First-principles data

Calculations on AgVSb in P4/nmm with r2SCAN meta-GGA yield a ρλ along the worst axis of 230 ×10⁻¹⁶ Ω m².
Calculations on Au2V3Ti3 in R32 with r2SCAN meta-GGA yield a ρλ along the worst axis of 80.9 ×10⁻¹⁶ Ω m².
Calculations on Sr2CuIn3 in Cm with r2SCAN meta-GGA yield a ρλ along the worst axis of 28.3 ×10⁻¹⁶ Ω m².
Calculations on ZnNi8Si2 in Immm with r2SCAN meta-GGA yield a ρλ along the worst axis of 18.9 ×10⁻¹⁶ Ω m².
Calculations on Ca2Mg7 in R-3m with r2SCAN meta-GGA yield a ρλ along the worst axis of 19.6 ×10⁻¹⁶ Ω m².
With r2SCAN meta-GGA, we obtain for Y2MgSn in P4/mmm a ρλ along the worst axis of 28.3 ×10⁻¹⁶ Ω m².
With r2SCAN meta-GGA, we obtain for Rh6CaGe3Sb in P-6m2 a ρλ along the worst axis of 24.2 ×10⁻¹⁶ Ω m².
With r2SCAN meta-GGA, we obtain for InIr2Ta2 in P4/mbm a ρλ along the worst axis of 20.2 ×10⁻¹⁶ Ω m².
With r2SCAN meta-GGA, we obtain for Ni2NbP2 in P-3m1 a ρλ along the worst axis of 11.4 ×10⁻¹⁶ Ω m².
With r2SCAN meta-GGA, we obtain for GaZn2CaGe in Imm2 a ρλ along the worst axis of 51.8 ×10⁻¹⁶ Ω m².
Calculations on L10 ZnPt with r2SCAN meta-GGA yield a ρλ along the worst axis of 13.0 ×10⁻¹⁶ Ω m².
Calculations on Ti9Nb4Al11 in Cmmm with r2SCAN meta-GGA yield a ρλ along the worst axis of 28.5 ×10⁻¹⁶ Ω m² and a transport spin polarization of 6 %.
Calculations on Ag4Pd2Ca in I4/mmm with r2SCAN meta-GGA yield a ρλ along the worst axis of 20.5 ×10⁻¹⁶ Ω m².
With r2SCAN meta-GGA, we obtain for Al2AuSc3 in P4/mmm a ρλ along the worst axis of 29.4 ×10⁻¹⁶ Ω m².
With r2SCAN meta-GGA, we obtain for Au2PtBa6 in P2_1/c a ρλ along the worst axis of 63.9 ×10⁻¹⁶ Ω m².
Calculations on Sr3Ca2Mg4 in P-3m1 with r2SCAN meta-GGA yield a ρλ along the worst axis of 22.4 ×10⁻¹⁶ Ω m² and a transport spin polarization of 8 %.